## lithium rhodium cadmium germanide Li7Rh2Cd4Ge3 (P-4m2, tetragonal)
DFT-r2SCAN results
total magnetic moment per atom: 0.00 μB per atom

## Zr2N2IBr (Ama2, orthorhombic)
r2SCAN+rVV10 results
total magnetic moment per atom: 0.00 μB per atom

## CaLaTe2 (Pmmn)
DFT-PBE results
total magnetic moment per atom: 0.00 μB per atom

## potassium cobalt oxide KCoO2 (P2_12_12_1, orthorhombic)
r2SCAN+U results
total magnetic moment per atom: 0.00 μB per atom

## ZrTc2Te (Fm-3m)
r2SCAN+rVV10 results
total magnetic moment per atom: 0.00 μB per atom

## BiHgOBr2 (C2/m, monoclinic)
r2SCAN+rVV10 results
total magnetic moment per atom: 0.00 μB per atom

## Tl2PdBr3F (Amm2, orthorhombic)
r2SCAN+rVV10 results
total magnetic moment per atom: 0.00 μB per atom

## LaIrPtSi (Cmcm)
DFT-r2SCAN results
total magnetic moment per atom: 0.00 μB per atom